compound & symmetry & functional & result \\
\hline
ScFeB$_{2}$ & #62 & r²SCAN & V$_{zz}$(B) -0.44 ×10²¹ V/m²; (V$_{xx}$ − V$_{yy}$)/V$_{zz}$ at the B site 0.32; magnitude of the B quadrupole coupling constant 0.436 MHz; frequency of the uppermost B NQR line 0.222 MHz \\
Pd$_{5}$Pt$_{4}$Al$_{4}$ & #87 & r²SCAN & V$_{zz}$(Al) 1.42 ×10²¹ V/m²; (V$_{xx}$ − V$_{yy}$)/V$_{zz}$ at the Al site 0.27; magnitude of the Al quadrupole coupling constant 5.03 MHz; frequency of the uppermost Al NQR line 1.49 MHz \\
Ni$_{5}$AlP & #123 & r²SCAN & V$_{zz}$(Al) -0.38 ×10²¹ V/m²; (V$_{xx}$ − V$_{yy}$)/V$_{zz}$ at the Al site 0.00; magnitude of the Al quadrupole coupling constant 1.34 MHz; frequency of the uppermost Al NQR line 0.402 MHz; V$_{zz}$(P) 1.70 ×10²¹ V/m²; (V$_{xx}$ − V$_{yy}$)/V$_{zz}$ at the P site 0.00 \\
Ga$_{3}$AsSe$_{3}$ & #8 & r2SCAN+rVV10 & V$_{zz}$(As) 3.61 ×10²¹ V/m²; (V$_{xx}$ − V$_{yy}$)/V$_{zz}$ at the As site 0.88; magnitude of the As quadrupole coupling constant 27.2 MHz; frequency of the uppermost As NQR line 15.2 MHz \\
PdSnTe & #29 & r²SCAN & V$_{zz}$(Te) -5.81 ×10²¹ V/m²; (V$_{xx}$ − V$_{yy}$)/V$_{zz}$ at the Te site 0.08 \\
Sr2Tc2Ge2N & C2/m & r²SCAN & V$_{zz}$(N) -3.24 ×10²¹ V/m²; (V$_{xx}$ − V$_{yy}$)/V$_{zz}$ at the N site 0.76; magnitude of the N quadrupole coupling constant 1.60 MHz; frequency of the uppermost N NQR line 1.50 MHz \\
ScFeCoSi2 & I-4m2 & r²SCAN & V$_{zz}$(Sc) -2.19 ×10²¹ V/m²; (V$_{xx}$ − V$_{yy}$)/V$_{zz}$ at the Sc site 0.00; magnitude of the Sc quadrupole coupling constant 11.6 MHz; frequency of the uppermost Sc NQR line 2.50 MHz; V$_{zz}$(Fe) 0.42 ×10²¹ V/m²; (V$_{xx}$ − V$_{yy}$)/V$_{zz}$ at the Fe site 0.00 \\
HfZr$_{3}$N & #221 & r²SCAN & V$_{zz}$(Hf) 0.00 ×10²¹ V/m²; V$_{zz}$(Zr) -13.3 ×10²¹ V/m²; (V$_{xx}$ − V$_{yy}$)/V$_{zz}$ at the Zr site 0.00; magnitude of the Zr quadrupole coupling constant 56.8 MHz; frequency of the uppermost Zr NQR line 17.0 MHz; V$_{zz}$(N) 0.00 ×10²¹ V/m² \\